{"formula": "hexagonal EuMg₂Cu₉", "sg": "P6₃/mmc", "xc": "DFT (r2SCAN)", "Eu 5d PDOS at EF (states/eV/Eu atom)": 0.79, "Eu 4f PDOS at EF (states/eV/Eu atom)": 0.63, "Cu 3d PDOS at EF (states/eV/Cu atom)": 0.099}
{"formula": "tetragonal VPd₁₂Cu₃", "sg": "P4/mmm", "xc": "DFT (r2SCAN)", "number of electrons in occupied 3d states per V atom": 3.7, "occupied V 3d band centre relative to EF [eV]": -2.12, "number of electrons in occupied 4d states per Pd atom": 9.3, "occupied Pd 4d band centre relative to EF [eV]": -2.78, "number of electrons in occupied 3d states per Cu atom": 9.8, "occupied Cu 3d band centre relative to EF [eV]": -2.03}
{"formula": "tetragonal Sc₂RhGa₈", "sg": "P4/mmm", "xc": "DFT (r2SCAN)", "B0 [GPa]": 95}
{"formula": "Nb2P4O15", "sg": "P21", "case": "N on O's site, site 2a at 0.48 0.77 0.72", "xc": "r2SCAN with HSE06 band edges", "ZPL (e⁻ capture at q = 0) [eV]": 2.93, "dFC (electron capture, initial charge state 0) [eV]": 1.32, "mean phonon energy ħω for electron capture at q = 0 [meV]": 92, "classical CC-diagram barrier to nonradiative electron trapping by a defect of charge 0 [eV]": 0.49, "peak emission energy Eem for electron capture at charge 0 (if radiative) [eV]": 1.61, "PL FWHM (300 K, electron capture, initial charge 0) [eV]": 0.84}
{"formula": "orthorhombic Y₃Mg₂Ir₃Zn", "sg": "Amm2", "xc": "DFT (r2SCAN)", "density of states at the Fermi level with spin-orbit coupling [per eV per atom]": 0.47, "SOC-corrected cohesive energy [eV per atom]": 4.73}
{"formula": "MoAs2Te2", "sg": "R3m", "xc": "r2SCAN+rVV10", "D_calc [g/cm³]": 6.51, "signed distance to the hull of all other phases (positive above) [meV atom⁻¹]": 7, "cohesive energy Ec [eV per atom]": 3.59}
{"formula": "SrAuIn", "sg": "P-62m", "xc": "DFT (r2SCAN)", "reflection dip wavelength λ_dip [nm]": 400, "dip reflectivity R_dip [%]": 42}
{"formula": "TiCoNi", "sg": "P-3m1", "xc": "DFT (r2SCAN)", "spontaneous magnetization [T]": 0.37, "Fermi-level spin polarization [%]": 13}
{"formula": "rhombohedral Ca₄MgTe₅", "sg": "R3̄m", "xc": "r2SCAN+rVV10", "minimum magnesium–tellurium bond distance d_min [Å]": 3.03, "minimum calcium–tellurium bond distance d_min [Å]": 3.16}
{"formula": "rhombohedral NiTiO₃(0001)/cubic PbSe(111)", "xc": "r2SCAN+rVV10 with HSE06 band edges", "valence band step from PbSe to NiTiO₃ [eV]": -2.78}
{"formula": "hexagonal NaSrP", "sg": "P6̄2m", "xc": "r2SCAN+rVV10 shifted to the HSE06 gap", "calculated onset–gap separation (E_onset − E_gap) [eV]": 0.04, "E_onset (direct absorption, α = 10/μm) [eV]": 2.75, "direct optical absorption coefficient α at λ = 589 nm [per μm]": 1.3, "photovoltaic efficiency limit of a 0.5 μm film from direct optical transitions [%]": 20.1}
{"formula": "K2ZnH4", "sg": "Pnma", "case": "electrons", "xc": "HSE06 with spin–orbit coupling", "thermoelectric power (TEP) at 600 K with doping of 1e+18 per cubic centimetre [μV K⁻¹]": -661, "thermoelectric power (TEP) at 600 K with doping of 1e+19 per cubic centimetre [μV K⁻¹]": -463, "thermoelectric power (TEP) at 600 K with doping of 1e+20 per cubic centimetre [μV K⁻¹]": -267, "thermoelectric power (TEP) at 600 K with doping of 1e+21 per cubic centimetre [μV K⁻¹]": -93}
{"formula": "orthorhombic TiAu₅", "sg": "Cmmm", "xc": "BLYP", "magnetization M [Bohr magnetons per atom]": 0.14}
{"formula": "2H-zinc sulfide", "case": "hydrogen interstitial defect (Hᵢ), in the growth environment that most promotes this defect", "xc": "r2SCAN with HSE06 band edges", "defect formation energy at mid-gap [eV]": 2.12}
{"formula": "half-Heusler NbIrGe", "case": "+3% [111] uniaxial strain", "xc": "rSCAN", "calculated Eg (direct) [eV]": 1.311}
{"formula": "orthorhombic aluminum oxychloride (AlOCl)", "sg": "Pca2₁", "case": "2D sheet, 1 monolayer", "xc": "rVV10", "cleavage energy Ecl [J/m^2]": 0.21}